First-principles data

BaAs₂P (space group C2/m), T = 600 K / r2SCAN+rVV10 / upper cut-off frequency enclosing 50% of the integrated spectral thermal conductivity κ(ω) for 100 nm grains: 45 cm-1 / upper cut-off frequency enclosing 90% of the integrated spectral thermal conductivity κ(ω) for 100 nm grains: 97 cm-1
Na₂Er₂B₂TeO₁₀ (space group P2₁/c), T = 600 K / DFT (r2SCAN) / upper cut-off frequency enclosing 50% of the integrated spectral thermal conductivity κ(ω) for 100 nm grains: 62 cm-1 / upper cut-off frequency enclosing 90% of the integrated spectral thermal conductivity κ(ω) for 100 nm grains: 409 cm-1
Ba₄Nb₂TeO₁₂ (space group R3m), T = 600 K / DFT (r2SCAN) / upper cut-off frequency enclosing 50% of the integrated spectral thermal conductivity κ(ω) for 100 nm grains: 55 cm-1 / upper cut-off frequency enclosing 90% of the integrated spectral thermal conductivity κ(ω) for 100 nm grains: 248 cm-1
InGeTe₃ (space group P-31m), T = 600 K / r2SCAN+rVV10 / upper cut-off frequency enclosing 50% of the integrated spectral thermal conductivity κ(ω) for 100 nm grains: 32 cm-1 / upper cut-off frequency enclosing 90% of the integrated spectral thermal conductivity κ(ω) for 100 nm grains: 61 cm-1